First-principles data

We ran optB86b-vdW on Lu4NO3 [Pm-3m] and found that its unit-cell volume (8 atoms) is 102.8 Å³ and its volume per atom is 12.85 Å³.
We ran r2SCAN on Zr2VAl3 [R-3m] and found that its cell volume (hexagonal axes, 18 atoms) is 318.8 Å³ and its volume per atom is 17.71 Å³.
We ran PBEsol on Ga4GeO4 [I-4] and found that its conventional cell volume is 282.3 Å³, its number of formula units Z is 2 and its volume per atom is 15.69 Å³.
We ran PBEsol on In5PAs4 [I-4m2] and found that its unit cell volume is 552.3 Å³ and its number of atoms in the cell is 20.
We ran HSE06 on TaW5Nb2 [I4/mmm] and found that its conventional cell volume (16 atoms) is 262.8 Å³.
When MgYIn2O [P4/mmm] is calculated with HSE06, the cell volume is 110.3 Å³, the number of atoms in the cell is 5 and the volume per atom is 22.05 Å³.
When Ba15Sn8MoTe24 [P1] is calculated with PBEsol, the unit-cell volume is 1821 Å³ and the number of formula units Z is 1.
We ran PBE on B2 FeRh [Pm-3m] and found that its conventional cell volume is 27.25 Å³, its number of formula units Z is 1 and its volume per atom is 13.62 Å³.
We ran PBE on MoCu [P4/mmm] and found that its cell volume (Z = 1) is 27.82 Å³ and its volume per atom is 13.91 Å³.
We ran MACE-MPA-0 (machine-learned potential) on Y3PtAg2 [P4/mmm] and found that its unit-cell volume (Z = 1) is 140.0 Å³.
We ran PET-OMat-S (machine-learned potential) on CoPdNi2Ge4 [Pm] and found that its unit-cell volume (8 atoms) is 114.1 Å³.
We ran rigid-ion Morse (force field) on TiGeO4 [Cmmm] and found that its cell volume V is 119.1 Å³, its number of formula units Z is 2 and its volume per atom is 9.924 Å³.